r²SCAN+U+rVV10 run on CoF₁₂O₄S₂Sb₂ in P1̄, #2 finished: elastic constant C11 = 38.2 GPa, elastic constant C12 = 15.0 GPa, elastic constant C13 = 12.1 GPa, elastic constant C22 = 31.5 GPa, elastic constant C23 = 17.0 GPa, elastic constant C33 = 20.3 GPa
r²SCAN with HSE06 band edges run on HNSr in Pnma, #62, Sr vacancy finished: unpaired electron number in the q = +2 state = 0.00, unpaired electron number in the q = +1 state = 1, unpaired electron number in the q = 0 state = 0.00, unpaired electron number in the q = -2 state = 0.00